triclinic Ba6Mo5O24As [P-1]; DFT-r2SCAN (remark: the magnetic order is undecided); maximum local magnetic moment: 0.45 μ_B
Ti4CAs2N [P-3m1], on the lattice of Ti4CSb2N; DFT-HSE06; theoretical VBM–CBM gap: 0.00 eV